First-principles data

When Cu3S2Cl2 [P2/m] is calculated with DFT-r2SCAN, the mean Bader charge on copper atoms is 0.69 e, the mean Bader charge on sulfur atoms is -0.39 e and the mean Bader charge on chlorine atoms is -0.65 e.